Calculated properties

a ReFeP(0 1 0) slab (Pnma) (7.5 Å film) was studied in PBEsol+DMFT, where its Sommerfeld constant equals 18.519 mJ/(mol K²).
AgNbS₂ (P6₃/mmc) was studied in r²SCAN, where its hull distance equals 0.0 meV atom⁻¹, its cohesive energy E_c equals 4.75 eV per atom, its electronic DOS g(E_F) equals 0.09 per eV per atom, its unrenormalized Sommerfeld coefficient γ_0 equals 0.80 mJ/(mol K²) and its volumetric mass density equals 5.75 g cm⁻³.
Within PBEsol+DMFT, Ni₅Au (Cmmm) is found to have a Sommerfeld constant of 120.12 mJ/(mol K²).
ScRh₆GeP₃ (P-6) was studied in r²SCAN, where its hull distance equals 29 meV atom⁻¹, its cohesive energy E_c equals 5.52 eV per atom, its electronic DOS g(E_F) equals 0.44 per eV per atom, its unrenormalized Sommerfeld coefficient γ_0 equals 11.4 mJ/(mol K²) and its volumetric mass density equals 8.69 g cm⁻³.
BaPdAs₂ (Cmcm) was studied in r²SCAN, where its hull distance equals 0.0 meV atom⁻¹, its cohesive energy E_c equals 3.89 eV per atom, its electronic DOS g(E_F) equals 0.30 per eV per atom, its unrenormalized Sommerfeld coefficient γ_0 equals 2.80 mJ/(mol K²) and its volumetric mass density equals 6.92 g cm⁻³.
AlTi₃O₆ (P2/c) was studied in r2SCAN, harmonic, where its high-to-low edge ratio of the lowest-lying vibrational band gap at the r2SCAN level (1 if no gap opens) equals 1, its r2SCAN ZPE equals 73.7 meV atom⁻¹ and its vibrational entropy S_vib at 298 K (r2SCAN) equals 147 J/(mol K).
Within r2SCAN+rVV10, hexagonal Ge2Sb2Te5 (P-3m1) is found to have an average atomic volume at 300 K of 30.72 A^3/atom, a density at 300 K of 6.17 g cm⁻³, a static bulk modulus of 30 GPa, a volumetric elastic modulus at 0 K of 29 GPa, a volumetric elastic modulus at 300 K of 25 GPa and an isobaric heat capacity at 300 K of 224.1 J/(mol K). Measurements on it find a density of 6.441 g/cm³ (trigonal, X-ray density) and a bulk modulus of 44 GPa (trigonal, Birch-Murnaghan fit). Measurements on Ge2Sb2Te5 (phase not stated) find a heat capacity of 210 J/(mol K).
Hf₃Nb₂Ir₃ (P6₃/mcm) was studied in r²SCAN, where its hull distance equals 13 meV atom⁻¹, its cohesive energy E_c equals 7.46 eV per atom, its electronic DOS g(E_F) equals 0.84 per eV per atom, its unrenormalized Sommerfeld coefficient γ_0 equals 15.84 mJ/(mol K²), its volumetric mass density equals 14.92 g cm⁻³ and its formation energy with SOC equals -0.805 eV per atom.
Within r2SCAN, harmonic, TbScSe₂ (R-3m) is found to have a high-to-low edge ratio of the lowest-lying vibrational band gap at the r2SCAN level (1 if no gap opens) of 1.19, a r2SCAN ZPE of 25.3 meV atom⁻¹ and a vibrational entropy S_vib at 298 K (r2SCAN) of 158.8 J/(mol K).
Within r²SCAN, Nb₄V₃Rh (P4/mmm) is found to have a hull distance of 58 meV atom⁻¹, a cohesive energy E_c of 5.79 eV per atom, an electronic DOS g(E_F) of 0.88 per eV per atom, an unrenormalized Sommerfeld coefficient γ_0 of 16.64 mJ/(mol K²) and a volumetric mass density of 8.30 g cm⁻³.
BiScNbO₆ (P4₂nm) was studied in r²SCAN, where its hull distance equals 92 meV atom⁻¹, its cohesive energy E_c equals 5.83 eV per atom, its electronic DOS g(E_F) equals 0.18 per eV per atom, its unrenormalized Sommerfeld coefficient γ_0 equals 3.78 mJ/(mol K²), its volumetric mass density equals 6.33 g cm⁻³ and its formation energy with SOC equals -2.461 eV per atom.
Within PET-OMAD-S (machine-learned potential), hexagonal close-packed barium (Ba) (started as hcp) is found to have a S_298.15 of 63.93 J/(mol K). Experiment gives Ba (bcc, Im-3m) a standard entropy of 62.8 J/(mol K) (298 K).
Within r²SCAN, NiIr₅ (Cm) is found to have a hull distance of 78 meV atom⁻¹, a cohesive energy E_c of 6.64 eV per atom, an electronic DOS g(E_F) of 1.13 per eV per atom, an unrenormalized Sommerfeld coefficient γ_0 of 16.02 mJ/(mol K²), a volumetric mass density of 20.51 g cm⁻³ and a formation energy with SOC of 0.065 eV per atom.
V₈Co (I4/mmm) was studied in PBEsol+DMFT, where its Sommerfeld constant equals 34.587 mJ/(mol K²).
Within PBEsol+DMFT, Ca₂IrRhO₆ (C2/m) is found to have a Sommerfeld constant of 11.60 mJ/(mol K²).
Within r2SCAN+rVV10, Sr₂ScAs₂ (Ibam) is found to have a hull distance of 86 meV atom⁻¹, a cohesive energy E_c of 4.12 eV per atom, an electronic DOS g(E_F) of 0.16 per eV per atom, an unrenormalized Sommerfeld coefficient γ_0 of 1.90 mJ/(mol K²) and a volumetric mass density of 4.21 g cm⁻³.
orthorhombic samarium manganite (SmMnO3) was studied in r2SCAN+U, where its vibrational entropy S_vib at T = 50 K equals 6.0 J/(mol K), its vibrational entropy S_vib at T = 100 K equals 23.5 J/(mol K), its vibrational entropy S_vib at T = 200 K equals 64.5 J/(mol K), its vibrational entropy S_vib at T = 298 K equals 100.5 J/(mol K), its vibrational entropy S_vib at T = 600 K equals 177.0 J/(mol K) and its vibrational entropy S_vib at T = 1000 K equals 238.5 J/(mol K).
Within GGA-PBEsol, TiAg₂ (P6/mmm) is found to have a S_298.15 of 112.47 J/(mol K).
Within PBEsol, harmonic, at constant volume, gallium selenide (GaSe) (Pbca) is found to have a harmonic lattice specific heat at 298 K computed with the PBEsol functional of 47.2 J/(mol K). As measured, GaSe (phase not stated) has a heat capacity of 11.594 cal/(mol K) (298 K).
BaSrTe2 (P4/mmm) was studied in r2SCAN+rVV10, where its heat capacity C_v at 50 K equals 60.0 J/(mol K), its heat capacity C_v at 100 K equals 86.8 J/(mol K), its heat capacity C_v at 200 K equals 96.4 J/(mol K), its heat capacity C_v at 298 K equals 98.0 J/(mol K), its heat capacity C_v at 600 K equals 99.2 J/(mol K) and its heat capacity C_v at 1000 K equals 99.6 J/(mol K).
CrPa2O7 (R-3m) was studied in r²SCAN, where its hull distance equals 220 meV atom⁻¹, its cohesive energy E_c equals 6.74 eV per atom, its electronic DOS g(E_F) equals 0.04 per eV per atom, its unrenormalized Sommerfeld coefficient γ_0 equals 1.0 mJ/(mol K²), its volumetric mass density equals 8.58 g cm⁻³ and its formation energy with SOC equals -3.148 eV per atom.
Within r²SCAN, PdAgAu2 (P4/mmm) is found to have a hull distance of 0.0 meV atom⁻¹, a cohesive energy E_c of 3.58 eV per atom, an electronic DOS g(E_F) of 0.28 per eV per atom, an unrenormalized Sommerfeld coefficient γ_0 of 2.60 mJ/(mol K²), a volumetric mass density of 15.09 g cm⁻³ and a formation energy with SOC of -0.124 eV per atom.
Within r2SCAN, quasi-harmonic to first order, at constant pressure, with the electrons' part, if any, Y2Cu5Be2Al3 (C2/m) is found to have a r2SCAN isobaric heat capacity at 300 K of 277 J/(mol K).
Within r²SCAN, Sc5Pt4Al (P4/mmm) is found to have a hull distance of 73 meV atom⁻¹, a cohesive energy E_c of 5.78 eV per atom, an electronic DOS g(E_F) of 0.55 per eV per atom, an unrenormalized Sommerfeld coefficient γ_0 of 13.1 mJ/(mol K²), a volumetric mass density of 9.49 g cm⁻³ and a formation energy with SOC of -1.120 eV per atom.
Within PET-OMAD-S (machine-learned potential), MgBeSi₂As₄ (I-4) is found to have a wavenumber of the lowest-lying optical phonon at the Brillouin zone centre (negative if imaginary) of 85.36 cm^-1, a linear CTE α_avg (300 K) of 4.070 ppm/K, a macroscopic Grüneisen parameter at 300 K of 0.493, an isobaric heat capacity at 300 K of 172.40 J/(mol K) and a S_298.15 of 211.36 J/(mol K).
Ba3Ag2In (Cmmm) was studied in r²SCAN, where its hull distance equals 38 meV atom⁻¹, its cohesive energy E_c equals 2.71 eV per atom, its electronic DOS g(E_F) equals 0.63 per eV per atom, its unrenormalized Sommerfeld coefficient γ_0 equals 8.94 mJ/(mol K²) and its volumetric mass density equals 5.76 g cm⁻³.
MnRuIrSn (F-43m) was studied in r²SCAN, where its hull distance equals 14 meV atom⁻¹, its cohesive energy E_c equals 5.27 eV per atom, its electronic DOS g(E_F) equals 0.47 per eV per atom, its unrenormalized Sommerfeld coefficient γ_0 equals 4.40 mJ/(mol K²), its volumetric mass density equals 12.71 g cm⁻³ and its formation energy with SOC equals -0.278 eV per atom.
Cu₁₀Sn₃ with iron occupying 6 out of 20 copper sites was studied in r²SCAN (remark: it fails the test of stability), where its volume change vs. the unreacted elements equals -8.20 %, its heat of formation equals 0.0662 eV/atom and its energy relative to competing phases equals 0.090 eV/atom.
Within r²SCAN, Au2Ge3 (P63/mmc) is found to have a hull distance of 162 meV atom⁻¹, a cohesive energy E_c of 3.53 eV per atom, an electronic DOS g(E_F) of 0.36 per eV per atom, an unrenormalized Sommerfeld coefficient γ_0 of 4.20 mJ/(mol K²), a volumetric mass density of 10.15 g cm⁻³ and a formation energy with SOC of 0.141 eV per atom.
Within r²SCAN, Ba₃Mg₂In₄ (C2/m) is found to have a hull distance of 51 meV atom⁻¹, a cohesive energy E_c of 2.59 eV per atom, an electronic DOS g(E_F) of 0.66 per eV per atom, an unrenormalized Sommerfeld coefficient γ_0 of 14.04 mJ/(mol K²) and a volumetric mass density of 4.88 g cm⁻³.
Within r2SCAN+U, iron(II) oxide (FeO) (C2/c) is found to have a heat capacity C_v at 50 K of 5.4 J/(mol K), a heat capacity C_v at 100 K of 18.4 J/(mol K), a heat capacity C_v at 200 K of 35.0 J/(mol K), a heat capacity C_v at 298 K of 41.8 J/(mol K), a heat capacity C_v at 600 K of 47.6 J/(mol K) and a heat capacity C_v at 1000 K of 49.0 J/(mol K). Measurements on FeO (Fm-3m) find a heat capacity of 49.92 J/(mol K) (298 K).
Within r²SCAN, Co₂AuSn₄ (R-3m) is found to have a hull distance of 48 meV atom⁻¹, a cohesive energy E_c of 3.70 eV per atom, an electronic DOS g(E_F) of 0.47 per eV per atom, an unrenormalized Sommerfeld coefficient γ_0 of 7.77 mJ/(mol K²), a volumetric mass density of 9.70 g cm⁻³ and a formation energy with SOC of 0.004 eV per atom.